First-principles data

DFT-r2SCAN gives Y₂CF₂ (space group P-3m1) a static dielectric constant of 25.2.

GW (G₀W₀@r2SCAN) gives YCo₃O₆ (space group C2/m) a calculated least direct gap of 2.71 eV, a quasiparticle weight at valence top of 0.68, a quasiparticle weight at conduction bottom of 0.69, a calculated band gap with spin-orbit coupling of 2.68 eV and a calculated least direct gap with spin-orbit coupling of 2.71 eV.

r2SCAN+rVV10 predicts that Rb₂PaU₂S₆ (space group C2/m) has an electron mass (along b) of 0.61 m_e, an electron mass (at 7° from the normal to the bc plane) of 0.73 m_e and an electron mass (at 7° from c) of 1.4 m_e.

r2SCAN+rVV10 gives Sc₃Rh₄ (space group R-3) a width of the hyperbolic range of photon energy of 0.00 eV, a chroma C* of 7, a lightness L* of 76, a redness a* of 5, a yellowness b* of 5 and a least plasma energy over polarisations of 2.75 eV.

DFT-r2SCAN predicts that RhTiRuSe₄ (space group Cm) has a resistivity times mean free path along worst axis of 33.2 ×10⁻¹⁶ Ω m² and a spin polarisation of current of -2 %.

DFT-r2SCAN predicts that Ni on Al's site in amorphous HfAl2O5 (mean over sites) (remark: the same calculation in HSE06 failed its lab check; a learned potential made the glass) has a transition level above valence band (+1/0) of 0.47 eV, a transition level above valence band (0/-1) of 1.53 eV and a transition level above valence band (-1/-2) of 3.96 eV.

r2SCAN+rVV10 shifted to the HSE06 gap gives K₂SeBr₄ (space group I4/mmm) a refractive index at 589 nm (across c) of 2.33 and a refractive index at 589 nm (along c) of 1.66.

HSE12s gives delta′-dititanium nitride (space group I4₁/amd) a lowest optical phonon at the zone centre (negative if imaginary) of 231.9 cm⁻¹.

r2SCAN+U gives AgV(SO₄)₂ (space group C2/m) a magnetic moment of 0.17 μB/atom.

DFT-r2SCAN gives ZrAg3In (space group Cmcm) a mean Bader charge (Zr) of 1.50 e, a mean Bader charge (Ag) of -0.51 e and a mean Bader charge (In) of 0.03 e.

r2SCAN+U gives InMoO4 (space group C2/c) (at 300 K) a lattice thermal conductivity of 5.0 W/(m K), an isotopically pure lattice thermal conductivity of 5.0 W/(m K), a lattice thermal conductivity in 100 nm grains of 3.8 W/(m K), a lattice thermal diffusivity of 1.8 mm²/s, an isochoric heat capacity of 2.74 MJ/(m³ K) and a heat capacity weighted anharmonic linewidth percent of frequency of 2.6.

r2SCAN+rVV10 with HSE06 band edges predicts that a magnesium atom occupying an yttrium lattice site (Mg_Y) in YScSe₃ (space group C2/m) (growth conditions most conducive to defect formation) (remark: further charges may be stable) has a formation energy with Fermi level in mid gap of 0.35 eV.

MS-B86bl gives a neutral titanium vacancy defect (v_Ti) (next to 4 Mo and 10 Ti) in Ti₄Mo (space group P-1) (30-atom supercell, Ti-rich conditions) (remark: doubtful: it includes the strain energy of another functional's geometry) a formation energy of 0.53 eV.

DFT-r2SCAN gives Sc₃ZrN₄ (space group Cmmm) (remark: metallic, and in good metals electrons carry most of the heat) an electronic thermal conductivity by Wiedemann Franz at 300 K of 66 W/(m K), a bulk over shear modulus of 1.29, a longitudinal sound speed of 9.51 km/s, a transverse sound speed of 5.87 km/s, a mean sound speed of 6.47 km/s, a Debye temperature of 853 K and a minimum lattice thermal conductivity of 2.3 W/(m K).

DFT-r2SCAN predicts that InGe2 (space group R-3m) has a density of 5.81 g/cm³, a cohesive energy of 3.37 eV/atom and a states at Fermi level of 0.16 per eV per atom.

r2SCAN with spin–orbit coupling predicts that electrons in Ag₃P₁₁ (space group Cm) (remark: The undoped crystal's own electrons and holes change the coefficient by 10 μV/K or more up to 10¹⁸ per cm³ at 900 K, and the second set's often at heavier doping and lower temperature too. Those values hang on the gap, and on giving electrons and holes the same relaxation time. r2SCAN usually makes a gap too narrow. HSE06 gives these bands a gap of 1.44 eV) has a highest power factor over relaxation time (300 K) of 14 ×10¹⁰ W/(m K² s), a highest power factor over relaxation time (600 K) of 29 ×10¹⁰ W/(m K² s) and a highest power factor over relaxation time (900 K) of 39 ×10¹⁰ W/(m K² s).